According to rVV10, Ge4TeSSe6 (P3m1) (remark: doubtful: the cell and its end members may not have kept one structure) has a formation energy referenced to the P$\bar{3}$m1 phases of Ge$_2$SSe$_3$ and Ge$_2$TeSe$_3$ of 10.04 meV per atom.